Computed values

NiGa on top of AlGaN2(0001) was studied in r²SCAN, where its specific interface energy γ_i equals 1.31 J m-2. C20H12F6O4 (P-1) was studied in r2SCAN+rVV10, where its calculated direct band gap equals 2.24 eV. TiNb3B4 (Pmm2) was studied in PET-OMAD-S (machine-learned potential), where its wavenumber of the lowest-lying optical phonon at the Brillouin zone centre (negative if imaginary) equals 144.7 1/cm. HfCr2Pt9 (P4/mmm) was studied in r²SCAN, where its ρλ figure of merit along the worst transport axis equals 16.8 ×10⁻¹⁶ Ω m² and its degree of spin polarization of the current equals 3 %. Within r2SCAN+rVV10 with HSE06 band edges, Fm-3m LaTe(100) on R-3c MgCO3(10-14) (remark: this method failed a lab check: a barrier's change between two metals on one substrate) is found to have an n-type Schottky barrier of 1.29 eV and a p-type Schottky barrier of 5.86 eV. VCr3Fe10 (Amm2, #38) was studied in r²SCAN (remark: doubtful), where its magnetic moment per atom equals 1.51 Bohr magnetons per atom. Within r2SCAN+U, Co2VO3(PO4) (Cm, #8) is found to have a calculated band gap E_g of 2.23 eV. Hf2MoAl3 (R-3m, #166) was studied in r²SCAN, where its number of electrons in occupied 5d states per Hf atom equals 2.9, its hafnium 5d band centre (filled states only, Fermi level at zero) equals -1.89 eV, its number of electrons in occupied 4d states per Mo atom equals 5.5, its molybdenum 4d band centre (filled states only, Fermi level at zero) equals -2.06 eV, its number of electrons in occupied 3p states per Al atom equals 2.3 and its aluminum 3p band centre (filled states only, Fermi level at zero) equals -3.39 eV.